DFT results

With r²SCAN, we obtain for TaW (Cmme) a unit-cell volume (8 atoms) of 134.7 Å³ and a volume per atom of 16.84 Å³.

With GGA-PBEsol, we obtain for tetragonal Hg3In6P5S4 (I-4m2) a unit-cell volume of 928.4 Å³, a number of atoms in the cell of 36 and a volume per atom of 25.79 Å³.

Calculations on monoclinic La6AgTe5 (C2/m) with r2SCAN+rVV10 yield a unit-cell volume of 799.4 Å³ and a number of atoms in the cell of 24.

With r2SCAN+rVV10, we obtain for tetragonal SrCaAl4Te8 (P422) a unit-cell volume of 451.5 Å³ and a number of atoms in the cell of 14.

Calculations on hexagonal RhAl6Ge2 (P-62m) with GGA-PBEsol yield a unit-cell volume of 146.8 Å³, a number of atoms in the cell of 9 and a volume per atom of 16.31 Å³.

Calculations on orthorhombic CsUNpO6 (Imma) with r²SCAN yield a unit-cell volume (Z = 4) of 695.5 Å³.

With r2SCAN+rVV10, we obtain for tetragonal Gd2AuBi4 (P-4m2) a unit-cell volume of 200.6 Å³, a number of formula units Z of 1 and a volume per atom of 28.66 Å³.

Calculations on C54 TiSi2 (Fddd) with MS2 yield a unit-cell volume of 334.6 Å³ and a number of atoms in the cell of 24.

With GGA-PBEsol, we obtain for monoclinic Li2MgThTe4 (P2/m) a unit-cell volume (8 atoms) of 220.1 Å³.

With rVV10, we obtain for monoclinic La4Se3SAt4 (Cm) a unit-cell volume of 927.3 Å³, a number of atoms in the cell of 24 and a volume per atom of 38.64 Å³.

Calculations on rhombohedral BeZrTe (R-3m) with rev-vdW-DF2 yield a unit-cell volume (hexagonal axes) of 380.7 Å³ and a number of atoms in the cell of 18.

Calculations on BaH2 (Pnma) with optB88-vdW yield a unit-cell volume (12 atoms) of 221.8 Å³.

Calculations on trigonal PbCdSe2 (P3m1) with PET-OMAD-S (machine-learned potential) yield a unit-cell volume of 131.4 Å³ and a number of atoms in the cell of 4.

With r2SCAN+rVV10, we obtain for trigonal Hf3Pt2SSe9 (P3m1) a unit-cell volume (15 atoms) of 354.0 Å³.

Calculations on CsKAg2Te2 (P-3m1) with r2SCAN+D3(BJ) yield a unit-cell volume of 201.6 Å³ and a number of formula units Z of 1.

Calculations on orthorhombic boron monoxide (BO) (Pnnm) with r2SCAN+rVV10 yield a unit-cell volume (8 atoms) of 79.76 Å³.

With PET-OMat-S (machine-learned potential), we obtain for rhombohedral CdPbSTe (R3m) a unit-cell volume (hexagonal axes) of 438.1 Å³, a number of atoms in the cell of 12 and a volume per atom of 36.51 Å³.

With r²SCAN, we obtain for hexagonal Pd5AuIn3 (P63/mcm) a unit-cell volume (18 atoms) of 305.8 Å³ and a volume per atom of 16.99 Å³.

With r²SCAN, we obtain for trigonal Sc2CoCuSn2 (P3m1) a unit-cell volume (Z = 1) of 113.5 Å³ and a volume per atom of 18.91 Å³.

With HISS+SOC, we obtain for orthorhombic Ru4Al3Ge (Pmmm) a unit-cell volume (Z = 1) of 103.9 Å³ and a volume per atom of 12.99 Å³.

With r²SCAN, we obtain for tetragonal Mg3Al2Ge3P8 (P-4) a unit-cell volume (16 atoms) of 346.2 Å³ and a volume per atom of 21.64 Å³.

With PET-OMat-S (machine-learned potential), we obtain for monoclinic GaAl2P2N (Cm) a unit-cell volume (12 atoms) of 202.7 Å³ and a volume per atom of 16.89 Å³.

Calculations on tetragonal BaSr4Mg4 (I4/mmm) with SevenNet-l3i5 (machine-learned potential) (remark: doubtful: it relaxed to a cell whose proportions differ from the given one's by over 8%) yield a unit-cell volume of 711.6 Å³, a number of formula units Z of 2 and a volume per atom of 39.53 Å³.

With revPBE, we obtain for trigonal tellurium a unit-cell volume (3 atoms) of 109.7 Å³.

Calculations on MoZnAl2 (I-4m2) with WC yield a unit-cell volume of 115.4 Å³ and a number of formula units Z of 2.

With GGA-PBEsol, we obtain for trigonal SnZnO2 (P3m1) (remark: doubtful) a unit-cell volume (Z = 3) of 177.8 Å³.

With optB88-vdW, we obtain for TaMoIr2 (P4/mmm) a unit-cell volume (Z = 1) of 62.24 Å³.

Calculations on cubic Au3In (Pm-3m) with SevenNet-0 (machine-learned potential) yield a unit-cell volume of 76.21 Å³ and a number of formula units Z of 1.

Calculations on orthorhombic HfFeSi (Pnma) with LDA yield a unit-cell volume of 166.0 Å³ and a number of atoms in the cell of 12.

With PET-OMat-S (machine-learned potential), we obtain for orthorhombic YSc2GaN4 (Cmmm) a unit-cell volume (Z = 2) of 191.3 Å³.

Calculations on rhombohedral Be3CdS3Se (R3m) with PBE+D3 yield a unit-cell volume (hexagonal axes) of 414.4 Å³ and a number of formula units Z of 3.

With r²SCAN, we obtain for tetragonal Rh2TaIn (P4/mmm) a unit-cell volume (4 atoms) of 64.36 Å³.